* C3H10N10O (P-1): r²SCAN+rVV10 slope of Eg versus pressure -39.6 meV/GPa, theoretical ∂Eg/∂(ln V) 0.57 eV, theoretical rate of change of the minimum vertical gap with the natural logarithm of volume 0.57 eV, modulus of hydrostatic compression 14.3 GPa
* K2TiF5 (Pnma): r²SCAN+U slope of Eg versus pressure 3.3 meV/GPa, theoretical ∂Eg/∂(ln V) -0.13 eV, theoretical rate of change of the minimum vertical gap with the natural logarithm of volume -0.13 eV, logarithmic derivative of the magnetic moment with respect to volume 0.03, modulus of hydrostatic compression 39.5 GPa